1. Mg₂N₃P (Cmc2₁): derived from diffusion Monte Carlo on cohesion (with LDA's fixed nodes) and from the RPA on formation and cohesion (on r²SCAN's orbitals) cohesive-energy deficit in the random-phase approximation (RPA) 0.14 eV atom⁻¹